| crystal | space group | theory | remark | result | observed |
|---|---|---|---|---|---|
| La7AgBr12 | R-3 | r2SCAN+rVV10 | - | energy above the convex hull 66 meV/atom; E_coh per atom 4.36 eV atom⁻¹; density of states at the Fermi energy 0.18 per eV per atom; band value of the electronic specific heat coefficient 8.6 mJ/(mol K²); theoretical density 5.01 g/cm^3 | - |
| CrPd₆Au₅ | Immm, No. 71 | DFT-r2SCAN | - | energy above the convex hull 9 meV/atom; E_coh per atom 3.90 eV atom⁻¹; density of states at the Fermi energy 0.68 per eV per atom; band value of the electronic specific heat coefficient 19.3 mJ/(mol K²); theoretical density 14.55 g/cm^3; ΔHf (incl. SOC) -0.137 eV atom⁻¹ | - |
| Zr₄RhAg | P4/mmm, No. 123 | DFT-r2SCAN | - | energy above the convex hull 0.0 meV/atom; E_coh per atom 5.53 eV atom⁻¹; density of states at the Fermi energy 0.60 per eV per atom; band value of the electronic specific heat coefficient 8.52 mJ/(mol K²); theoretical density 7.83 g/cm^3 | - |
| LaFe2 | Fd-3m | PBEsol+DMFT | - | Sommerfeld constant 59.07 mJ/(mol K²) | - |
| PaU₄O₁₀ | I4/m, No. 87 | r2SCAN+U | - | energy above the convex hull 7 meV/atom; density of states at the Fermi energy 0.27 per eV per atom; band value of the electronic specific heat coefficient 9.6 mJ/(mol K²); theoretical density 10.84 g/cm^3; DOS(EF) (with SOC) 0.28 per eV per atom | - |
| Ag₉Zn₂Si₂ | I4̄3m, No. 217 | r2SCAN, quasi-harmonic to first order, at constant pressure, with the electrons' part, if any | - | constant-pressure heat capacity Cp at 300 K computed with the r2SCAN functional 333 J/(mol K) | - |
| MgPtZn₄ | P6/mmm, No. 191 | DFT-r2SCAN | - | energy above the convex hull 71 meV/atom; E_coh per atom 2.55 eV atom⁻¹; density of states at the Fermi energy 0.23 per eV per atom; band value of the electronic specific heat coefficient 3.18 mJ/(mol K²); theoretical density 9.09 g/cm^3; ΔHf (incl. SOC) -0.322 eV atom⁻¹ | - |
| MgSnPAs | I2₁2₁2₁, No. 24 | PET-OMAD-S (machine-learned potential) | - | frequency of the lowest Γ-point optical mode (negative values denote imaginary frequencies) 68.78 cm^-1; orientation-averaged linear thermal expansion coefficient αL(300 K) 4.370 ppm/°C; mean Gruneisen parameter ⟨γ⟩ (300 K) 0.478; CP(T = 300 K) 91.36 J/(mol K); standard entropy at 298.15 K 129.28 J/(mol K) | - |
| ScNi₂Al | P6₃/mmc, No. 194 | PBEsol+DMFT | - | Sommerfeld constant 8.240 mJ/(mol K²) | - |
| LaPd₂Si₂ | I4/mmm, No. 139 | DFT-r2SCAN | - | 50 K vibrational entropy 19.0 J/(mol K); 100 K vibrational entropy 59.5 J/(mol K); 200 K vibrational entropy 124.5 J/(mol K); 298 K vibrational entropy 169.0 J/(mol K); 600 K vibrational entropy 253.0 J/(mol K); 1000 K vibrational entropy 316.0 J/(mol K) | - |
| Mn₃IrGe | P2₁3, No. 198 | DFT-r2SCAN | - | energy above the convex hull 0.0 meV/atom; E_coh per atom 4.47 eV atom⁻¹; density of states at the Fermi energy 0.47 per eV per atom; band value of the electronic specific heat coefficient 5.55 mJ/(mol K²); theoretical density 9.76 g/cm^3; ΔHf (incl. SOC) -0.329 eV atom⁻¹ | - |
| a-Ga₂₀Ge₁₈S₆₂ (at.%) | - | r2SCAN+rVV10 | a learned potential made the glass | phonon entropy at 300 K 3.64 k_B per atom; E_ZPE 41.4 meV/atom | - |
| MgSn | Amm2, No. 38 | DFT-r2SCAN | - | energy above the convex hull 174 meV/atom; E_coh per atom 2.51 eV atom⁻¹; density of states at the Fermi energy 0.42 per eV per atom; band value of the electronic specific heat coefficient 2.00 mJ/(mol K²); theoretical density 4.95 g/cm^3; ΔHf (incl. SOC) -0.020 eV atom⁻¹ | - |
| FeCoSn₄ | I422, No. 97 | DFT-r2SCAN | - | energy above the convex hull 213 meV/atom; E_coh per atom 3.60 eV atom⁻¹; density of states at the Fermi energy 0.43 per eV per atom; band value of the electronic specific heat coefficient 6.12 mJ/(mol K²); theoretical density 8.58 g/cm^3; ΔHf (incl. SOC) 0.144 eV atom⁻¹ | - |
| Rh₄Ir | I4/m, No. 87 | DFT-r2SCAN | - | energy above the convex hull 0.0 meV/atom; E_coh per atom 5.80 eV atom⁻¹; density of states at the Fermi energy 1.20 per eV per atom; band value of the electronic specific heat coefficient 14.10 mJ/(mol K²); theoretical density 14.53 g/cm^3; ΔHf (incl. SOC) -0.026 eV atom⁻¹ | - |
| Ag₂CdGeTe₃Se | Cm, No. 8 | r2SCAN+rVV10, harmonic, at constant volume | - | molar heat capacity at constant volume at 298 K (harmonic, r²SCAN) 193.6 J/(mol K) | - |
| Ag₂Au₃F₆ | R3̄c, No. 167 | DFT-r2SCAN | - | energy above the convex hull 82 meV/atom; E_coh per atom 2.93 eV atom⁻¹; density of states at the Fermi energy 0.41 per eV per atom; band value of the electronic specific heat coefficient 10.6 mJ/(mol K²); theoretical density 8.95 g/cm^3; ΔHf (incl. SOC) -1.002 eV atom⁻¹ | - |
| Cu₆GeNbS₈ | P6₃mc, No. 186 | DFT-r2SCAN | - | energy above the convex hull 21 meV/atom; E_coh per atom 4.13 eV atom⁻¹; density of states at the Fermi energy 0.43 per eV per atom; band value of the electronic specific heat coefficient 16.2 mJ/(mol K²); theoretical density 4.41 g/cm^3 | - |
| BaNb2Co2As4 | Pmna | PET-OMat, harmonic, on a structure that the potential relaxed and DFT didn't | - | first phononic band gap edge ratio from a machine-learned interatomic potential (upper/lower, 1 when there is no gap) 1; ZPE (MLIP) 29.4 meV/atom; vibrational entropy at 298 K by a learned potential 322.2 J/(mol K) | - |
| MgSe | Cmc2₁, No. 36 | DFT-r2SCAN | - | orientation-averaged linear thermal expansion coefficient αL(300 K) 5.244 ppm/°C; mean Gruneisen parameter ⟨γ⟩ (300 K) 0.545; CP(T = 300 K) 45.96 J/(mol K); standard entropy at 298.15 K 64.44 J/(mol K) | MgSe (rock salt, Fm-3m): heat capacity 47.98 J/(mol K) (298 K), standard entropy 62.76 J/(mol K) (298 K) |
| YbCoC2 | Amm2 | DFT-r2SCAN | - | energy above the convex hull 0.0 meV/atom; E_coh per atom 5.77 eV atom⁻¹; density of states at the Fermi energy 0.44 per eV per atom; band value of the electronic specific heat coefficient 4.16 mJ/(mol K²); theoretical density 9.09 g/cm^3; ΔHf (incl. SOC) -0.295 eV atom⁻¹ | - |
| CaPd2AsP | I4/mmm | DFT-r2SCAN | - | energy above the convex hull 48 meV/atom; E_coh per atom 4.13 eV atom⁻¹; density of states at the Fermi energy 0.39 per eV per atom; band value of the electronic specific heat coefficient 4.60 mJ/(mol K²); theoretical density 6.61 g/cm^3 | - |
| Co₂TeO₆ | P4₂/mnm, No. 136 | r2SCAN+U | - | isochoric molar heat capacity at 50 K 9.0 J/(mol K); isochoric molar heat capacity at 100 K 43.2 J/(mol K); isochoric molar heat capacity at 200 K 108.9 J/(mol K); isochoric molar heat capacity at 298 K 150.3 J/(mol K); isochoric molar heat capacity at 600 K 199.8 J/(mol K); isochoric molar heat capacity at 1000 K 215.1 J/(mol K) | - |
| RbLa₂NbO₆ | C2/m, No. 12 | DFT-r2SCAN | - | 50 K vibrational entropy 21 J/(mol K); 100 K vibrational entropy 71 J/(mol K); 200 K vibrational entropy 166 J/(mol K); 298 K vibrational entropy 242 J/(mol K); 600 K vibrational entropy 397 J/(mol K); 1000 K vibrational entropy 520 J/(mol K) | - |